Simulation summary

compound; symmetry; case; method; result
KCeAgTe4; Pmmn; -; r²SCAN+rVV10; "hull distance 0.0 meV/atom; atomisation energy per atom 3.65 eV per atom; Fermi-level density of states 0.32 per eV per atom; band-structure Sommerfeld coefficient γ_band 5.25 mJ/(mol K²); density 6.19 g/cc; heat of formation with spin-orbit effects included -1.021 eV per atom"
BiMnSe2Br; Pnma; -; r²SCAN+rVV10; "S_vib at 50 K 38.0 J/(mol K); S_vib at 100 K 92.5 J/(mol K); S_vib at 200 K 168.0 J/(mol K); S_vib at 298 K 215.5 J/(mol K); S_vib at 600 K 301.0 J/(mol K); S_vib at 1000 K 364.5 J/(mol K)"
V4MnRu5; P4/mmm; -; r²SCAN; "hull distance 13 meV/atom; atomisation energy per atom 5.66 eV per atom; Fermi-level density of states 0.77 per eV per atom; band-structure Sommerfeld coefficient γ_band 18.1 mJ/(mol K²); density 9.40 g/cc"
Eu3Ni4Ga4; No. 217; -; r²SCAN; "hull distance 0.0 meV/atom; atomisation energy per atom 3.82 eV per atom; Fermi-level density of states 0.75 per eV per atom; band-structure Sommerfeld coefficient γ_band 19.4 mJ/(mol K²); density 7.91 g/cc"
ScFeRhSi2; No. 119; -; r²SCAN; "hull distance 64 meV/atom; atomisation energy per atom 5.46 eV per atom; Fermi-level density of states 0.43 per eV per atom; band-structure Sommerfeld coefficient γ_band 5.05 mJ/(mol K²); density 5.84 g/cc"
ScPd2Cu3; No. 15; -; r²SCAN; "hull distance 101 meV/atom; atomisation energy per atom 4.37 eV per atom; Fermi-level density of states 0.38 per eV per atom; band-structure Sommerfeld coefficient γ_band 5.34 mJ/(mol K²); density 8.83 g/cc"
La6Ir3Sn; No. 11; -; r²SCAN; "hull distance 19 meV/atom; atomisation energy per atom 5.60 eV per atom; Fermi-level density of states 0.69 per eV per atom; band-structure Sommerfeld coefficient γ_band 16.4 mJ/(mol K²); density 8.31 g/cc; heat of formation with spin-orbit effects included -0.754 eV per atom"
Ba17Ca12; No. 217; -; r²SCAN; "hull distance 18 meV/atom; atomisation energy per atom 2.04 eV per atom; Fermi-level density of states 0.85 per eV per atom; band-structure Sommerfeld coefficient γ_band 58.3 mJ/(mol K²); density 2.78 g/cc"
Pt3Ni5; No. 166; external pressure of 2.5 GPa; PBEsol+DMFT; electronic specific heat coefficient C_el/T 102.00 mJ/(mol K²)
Mg2TeSe; No. 122; -; r²SCAN+rVV10; "mean atomic volume V_at (T = 300 K) 29.68 Å³/atom; mass density at 300 K 3.57 g/cc; static bulk modulus 44 GPa; inverse compressibility at 0 K 44 GPa; inverse compressibility at 300 K 43 GPa; constant-pressure heat capacity at 300 K 93.2 J/(mol K)"
MgInF6; Fm-3m; -; r²SCAN; "hull distance 167 meV/atom; atomisation energy per atom 3.85 eV per atom; Fermi-level density of states 0.80 per eV per atom; band-structure Sommerfeld coefficient γ_band 15.12 mJ/(mol K²); density 3.21 g/cc"
Ru4C2SSe; No. 187; -; PBEsol+DMFT; electronic specific heat coefficient C_el/T 15.448 mJ/(mol K²)
Al5Si; No. 8; -; r²SCAN; "hull distance 132 meV/atom; atomisation energy per atom 3.64 eV per atom; Fermi-level density of states 0.39 per eV per atom; band-structure Sommerfeld coefficient γ_band 5.46 mJ/(mol K²); density 2.89 g/cc"
GdZrO4; No. 12; -; PET-OMat, harmonic, on a structure that the potential relaxed and DFT didn't; "upper edge divided by lower edge of the lowest-frequency gap in the phonon spectrum computed with a machine-learning force field (1 without a gap) 1.28; zero-point energy from a machine-learned potential 61.6 meV/atom; vibrational contribution to the entropy at T = 298 K (ML potential) 124.8 J/(mol K)"
Pd3O8; No. 148; -; PBEsol+DMFT; electronic specific heat coefficient C_el/T 19.01 mJ/(mol K²)
Zr2Rh; No. 62; -; r²SCAN; "hull distance 0.0 meV/atom; atomisation energy per atom 6.20 eV per atom; Fermi-level density of states 0.77 per eV per atom; band-structure Sommerfeld coefficient γ_band 5.43 mJ/(mol K²); density 7.79 g/cc"
MoN; P63/mmc; at 6 GPa; PBEsol+DMFT; electronic specific heat coefficient C_el/T 1.870 mJ/(mol K²)
ZrTiRh; Imma; -; r²SCAN; "hull distance 0.0 meV/atom; atomisation energy per atom 5.94 eV per atom; Fermi-level density of states 0.75 per eV per atom; band-structure Sommerfeld coefficient γ_band 5.31 mJ/(mol K²); density 7.68 g/cc"
LaCu6In6; No. 71; -; r²SCAN; "hull distance 20 meV/atom; atomisation energy per atom 3.40 eV per atom; Fermi-level density of states 0.24 per eV per atom; band-structure Sommerfeld coefficient γ_band 7.3 mJ/(mol K²); density 8.58 g/cc"
CaMg2Ge; P4/nmm; -; r²SCAN; "hull distance 94 meV/atom; atomisation energy per atom 2.75 eV per atom; Fermi-level density of states 0.14 per eV per atom; band-structure Sommerfeld coefficient γ_band 1.28 mJ/(mol K²); density 2.76 g/cc"
TiNbGaAl; No. 47; -; r²SCAN; "hull distance 44 meV/atom; atomisation energy per atom 4.83 eV per atom; Fermi-level density of states 0.53 per eV per atom; band-structure Sommerfeld coefficient γ_band 4.96 mJ/(mol K²); density 6.16 g/cc"
ZrFePt6; No. 123; -; r²SCAN; "hull distance 2 meV/atom; atomisation energy per atom 6.26 eV per atom; Fermi-level density of states 0.49 per eV per atom; band-structure Sommerfeld coefficient γ_band 9.20 mJ/(mol K²); density 17.67 g/cc; heat of formation with spin-orbit effects included -0.680 eV per atom"
(100) RuCo2Cu surface; No. 119; 5.3-Å-thick slab; PBEsol+DMFT; electronic specific heat coefficient C_el/T 77.20 mJ/(mol K²)
Ti6PdAu; Pm-3; -; PET-OMAD-S (machine-learned potential); "minimum optical phonon frequency ω_min at the Γ point (imaginary modes negative) 118.1 cm⁻¹; isotropically averaged linear thermal expansion coefficient (TEC) at 300 K 10.53 ppm/°C; Grüneisen parameter at 300 K 1.715; heat capacity at constant pressure (300 K) 190.72 J/(mol K); entropy at 298.15 K 253.44 J/(mol K)"